L12 TaIr3 (Pm-3m) by r2SCAN+SOC -> conventional cell volume 59.22 Å³, number of atoms in the cell 4
NbAuAl (I4mm) by OFR2 -> conventional cell volume 97.86 Å³, number of atoms in the cell 6
chalcopyrite BeSiAs₂ by r2SCAN0 -> conventional cell volume (16 atoms) 299.0 Å³
Fe2CoAu (Pmmm) by PBEsol -> conventional cell volume (4 atoms) 50.37 Å³, volume per atom 12.59 Å³
ThCr2Si2-type Ru₂BaAs₂ by PBE -> conventional cell volume (10 atoms) 217.0 Å³, volume per atom 21.70 Å³
Ni₆NbTi (P6̄m2) by r2SCAN -> conventional cell volume (Z = 1) 93.84 Å³, volume per atom 11.73 Å³
SnGeBi2Se5 (R3m) by LDA -> conventional cell volume (hexagonal axes) 707.0 Å³, number of formula units Z 3
C14H12Ag2F6N4S4 (P-1) by r2SCAN+D3(BJ) -> conventional cell volume (Z = 1) 529.8 Å³, volume per atom 12.61 Å³
ordered In₀.₅Ga₀.₅S (C2/c) by WC -> conventional cell volume 368.6 Å³, number of atoms in the cell 16, volume per atom 23.04 Å³
Ga₂AlAu₃O₆ (C2/m) by MS-PBEl -> conventional cell volume (24 atoms) 285.2 Å³
PdCu₂H₂ (I4/mmm) by PBEsol -> conventional cell volume (Z = 2) 86.17 Å³
Co₂Nb₂TiHfSi₄ (Cm) by r2SCAN -> conventional cell volume 285.7 Å³, number of atoms in the cell 20